First-principles data

CuAlCl4 (P-42c)
functional: r2SCAN+rVV10
effective hole mass mh* along the direction of largest mass: 13.46 m₀
VB1–VB2 splitting at the VBM: 0.07 eV
minimum interband spacing to the next-higher band over near-edge electron states: 1.19 eV
minimum energy spacing between the highest and second-highest valence bands near the band edge: 0.00 eV

ZnKP (#194)
functional: r2SCAN
effective hole mass mh* along the direction of largest mass: 7.16 m₀
VB1–VB2 splitting at the VBM: 0.00 eV
minimum interband spacing to the next-higher band over near-edge electron states: 0.74 eV
minimum energy spacing between the highest and second-highest valence bands near the band edge: 0.00 eV
energy separation between the CBM and the opposite-spin conduction band edge: 0.00 eV
energy separation between the VBM and the opposite-spin valence band edge: 0.00 eV

In3SBr7 (P3m1)
functional: r2SCAN+rVV10
effective hole mass mh* along the direction of largest mass: 7.00 m₀
VB1–VB2 splitting at the VBM: 0.09 eV
minimum interband spacing to the next-higher band over near-edge electron states: 0.29 eV
minimum energy spacing between the highest and second-highest valence bands near the band edge: 0.00 eV
electron effective mass averaged in the layer plane: 0.29 m₀

rhombohedral BaBiO3 (R-3)
functional: r2SCAN
effective hole mass mh* along the direction of largest mass: 0.71 m₀
VB1–VB2 splitting at the VBM: 1.83 eV
minimum interband spacing to the next-higher band over near-edge electron states: 4.19 eV
minimum energy spacing between the highest and second-highest valence bands near the band edge: 1.43 eV

Cd2LaSbO6 (#7)
functional: r2SCAN
effective hole mass mh* along the direction of largest mass: 8.59 m₀
VB1–VB2 splitting at the VBM: 0.10 eV
minimum interband spacing to the next-higher band over near-edge electron states: 2.65 eV
minimum energy spacing between the highest and second-highest valence bands near the band edge: 0.00 eV
energy separation between the CBM and the opposite-spin conduction band edge: 0.00 eV
energy separation between the VBM and the opposite-spin valence band edge: 0.00 eV

wolframite-type MgWO4 (P2/c)
functional: r2SCAN
effective hole mass mh* along the direction of largest mass: 4.79 m₀
VB1–VB2 splitting at the VBM: 0.23 eV
minimum interband spacing to the next-higher band over near-edge electron states: 0.32 eV
minimum energy spacing between the highest and second-highest valence bands near the band edge: 0.00 eV

TlInS2 (R-3m)
functional: r2SCAN
effective hole mass mh* along the direction of largest mass: 1.95 m₀
VB1–VB2 splitting at the VBM: 1.14 eV
minimum interband spacing to the next-higher band over near-edge electron states: 1.33 eV
minimum energy spacing between the highest and second-highest valence bands near the band edge: 0.95 eV

ZnMg2O3 (#139)
functional: a calculation of effective masses (r2SCAN on HSE06's structure, without spin-orbit coupling)
remark: or more
effective hole mass mh* along the direction of largest mass: 50 m₀